Computed values

Compound	Symmetry	Theory	Remark	Result
α-Bi	-	RPBE	doubtful	near-Fermi-level density of states (DOS, window half-width ≈ 0.4 eV) 0.181 states/eV per atom
ErOF	P4/nmm	DFT-r2SCAN	4f moments left out	magnetization M 0.0 μB per atom